cubic PdSeS in P213 by TPSS (remark: doubtful: it includes the strain energy of another functional's geometry) => mixing enthalpy with respect to Pa-3 PdSe2 and Pa-3 PdS2 18.35 meV atom⁻¹